First-principles data

tin tungsten oxide (SnWO5) in #107
functional: MACE-MPA-0 (machine-learned potential)
conventional cell volume (Z = 2): 271.3 Å³
volume per atom: 19.38 Å³